DFT results

We ran hybrid DFT (HSE06) on Zn4SeS2Te (space group Cm) (+3.6% uniaxial strain along [100]) and found that its longest distance from Se to its first shell of neighbours is 2.559 Å and its mean transverse strain is -1.046 %.